First-principles data

[DFT-r2SCAN] terbium tin sulfide Tb2SnS5 (space group No. 55): ρ_calc = 5.91 g/cc, ΔE vs. competing phases = 8 meV/atom; vs experiment: density 6.002 g/cm³ (orthorhombic, from X-ray cell)
[DFT-r2SCAN] Na2CaHg3Tl3 (space group P63/mcm): ρ_calc = 9.10 g/cc, ΔE vs. competing phases = 12 meV/atom, cohesive energy = 1.59 eV per atom, Fermi-level density of states = 0.34 per eV per atom
[DFT-HSE06] NaP2N3H2 (space group P31m): magnetic moment per atom = 0.00 Bohr magnetons per atom
[DFT-r2SCAN] Y-Au compound YAu9 (space group No. 83): formation enthalpy = -0.29 eV per atom
[DFT-r2SCAN] TiSiC2 (space group P-4m2) (remark: doubtful: it includes the strain energy of another functional's geometry): formation enthalpy = -0.24 eV per atom
[HSE06, of the electrons alone, at long wavelengths] AlHTe (space group No. 31): refractive index n = 2.078, Δn = 0.528
[rev-vdW-DF2] antifluorite Na2Te, uniaxially strained by +0.8% along [110]: strain energy = 0.088 meV/atom, axial stress under uniaxial loading (tensile positive) = 0.243 GPa
[rSCAN] BGaPSb (space group No. 156): orientationally averaged effective hole mass (harmonic average) = 0.234 m_e
[vdW-DF-C09] SSeZr (space group No. 156), atomically thin sheet, thickness 1 layer: energy of cleavage = 0.45 J m-2
[DFT-r2SCAN] CsRbAu (space group C2/m): smallest principal plasma frequency ħω_p = 1.48 eV, solar absorptance α_s (flat surface) = 69 %, luminous transmittance in daylight (200 nm film) = 5 %, ω_p,mid/ω_p,max (principal values) = 0.91
[G0W0@r2SCAN] magnesium zinc phosphide Mg2ZnP2 (space group No. 156), start: r²SCAN: lowest direct QP gap from one-shot GW starting from r2SCAN = 2.32 eV, E_g,dir − E_g (G0W0 on r2SCAN) = 0.42 eV
[PBEsol, harmonic] 3R-CuO2Rh, element: Cu: softest optical mode frequency at q = 0 in GGA-PBEsol (negative if unstable) = 138 cm-1, ω_max(Γ) (PBEsol, no NAC) = 686 cm-1, PBEsol-calculated frequency of the lowest-lying cell-doubling phonon (negative for an unstable mode) = 43 cm-1, largest imaginary phonon frequency from PBEsol (shown as negative, 0 if none) = 0 cm-1, upper edge of the PBEsol phonon spectrum = 704 cm-1, mean vibrational frequency calculated with the PBEsol functional = 370 cm-1
[r2SCAN+D4] C2H3NCl4 (space group P21/m): ρ_calc = 1.71 g/cc
[DFT-r2SCAN] RbNdTa2O7 (space group P4/mmm): formation enthalpy = -3.17 eV per atom
[optB86b-vdW] BaYAgTe3 (space group Cmcm): ρ_calc = 6.28 g/cc, ΔE vs. competing phases = -38 meV/atom
[DFT-r2SCAN] KMn2CuAs2 (space group I41md): largest altermagnetic splitting between spin-up and spin-down bands = 0.49 eV, mean altermagnetic spin-splitting energy ⟨ΔE⟩ = 0.136 eV, energy by which the lowest altermagnetic ordering is favored over its best non-AM competitor = 4.2 meV per magnetic atom
[DFT (LDA)] 2H-S2Sn, atomically thin sheet, 2L: energy of cleavage = 0.28 J m-2
[DD-r2SCANH with spin-orbit coupling] strontium hafnium sulfide SrHfS3 (space group No. 62): offset of the lowest direct gap above the band gap computed with DD-r²SCANH = 0.00 eV
[DFT-r2SCAN] V6ReHg (space group Pm-3): B_0 = 212 GPa
[DFT-r2SCAN] NaMgPb (space group P-62m): formation enthalpy = -0.22 eV per atom
[DFT-r2SCAN] B2 RuTi (space group No. 221): dimensionless electron–phonon coupling λ_el-ph = 0.128, electron mean free path at 300 K = 37.12 nm
[r2SCAN, for the best-conducting or the mean polarisation] niobium selenide Nb2Se (space group No. 129) (remark: above a zero of ε1 at 0.82 eV that is too damped to count): ħω_p of the lowest plasmon (most conductive polarisation or polarisation average) = 21.21 eV
[r2SCAN+U+rVV10] thallium chromium oxide TlCrO3 (space group No. 161): smallest separation ΔE_min to the next band for near-edge hole states = 0.10 eV, hole effective mass in the lightest direction = 3.15 m_e, maximum eigenvalue of the hole effective-mass tensor = 3.62 m_e, VB1–VB2 splitting at the VBM = 0.23 eV
[DFT-r2SCAN] As2OYb4 (space group No. 139): ρ_calc = 9.28 g/cc, ΔE vs. competing phases = 21 meV/atom, cohesive energy = 4.28 eV per atom, Fermi-level density of states = 0.14 per eV per atom